First-principles data

* Be8CoGa [R3m, No. 160]: PBEsol net magnetic moment 0.00 μB per formula unit